DFT results

tetragonal Ba3Sn2 [#127], temperature: 300 by Boltzmann equation in the hybrid HSE06 => average frequency-normalised phonon broadening at room temperature at the HSE06 level 2.4 %, off-diagonal fraction κ_OD/κ_L at room temperature from phonon Boltzmann transport at the HSE06 level 8.18 %